Ru$_{2}$MgBaO$_{8}$ (P$\bar{3}$, no. 147) | r²SCAN | average Bader volume of Ba: 24.3 Å3 | average Bader volume of Mg: 4.6 Å3 | average Bader volume of Ru: 12.8 Å3 | average Bader volume of O: 16.5 Å3
Sn$_{3}$AlPt$_{4}$Ca$_{2}$ (P$\bar{4}$m2, no. 115) | r²SCAN | density of states at the Fermi energy including spin-orbit interaction: 0.49 per eV per atom
Sn$_{4}$As$_{2}$Se (P$\bar{1}$, no. 2) | r2SCAN+rVV10 | net spin moment: 0.0 Bohr magnetons per atom
SnInAgSc (Pmmm, no. 47) | r²SCAN | L*: 83 | CIE a*: -1 | CIE 1976 b* coordinate: 7 | chroma C*: 7